1. AuAg (R-3m): PBEsol unit cell volume (hexagonal axes, Z = 3) 100.6 Å³
2. cubic HfO2 (Fm-3m): SCAN unit cell volume 128.0 Å³, number of atoms in the cell 12
3. LiCaBi (Pnma): PBE unit cell volume (12 atoms) 316.6 Å³
4. InTeS (P21/c): r2SCAN unit cell volume 339.4 Å³, number of atoms in the cell 12